## monoclinic Y2C3N6 in C2/m, no. 12
PET-OMAD-S (machine-learned potential) results
lowest optical phonon at the zone centre (negative if imaginary): 107.0 cm⁻¹
mean linear thermal expansion coefficient at 300 K: 7.240 10⁻⁶/K
mean Grüneisen parameter at 300 K: 0.911
heat capacity at constant pressure at 300 K: 182.5 J/(mol K)
entropy at 298.15 K: 185.9 J/(mol K)

## hexagonal La3IrGa3Sn2 in P-62m, no. 189
DFT-r2SCAN results
energy above hull: 81 meV/atom
cohesive energy: 4.54 eV/atom
states at Fermi level: 0.38 per eV per atom
unenhanced Sommerfeld coefficient: 8.01 mJ/(mol K²)
density: 7.85 g/cm³
formation energy with spin-orbit coupling: -0.770 eV/atom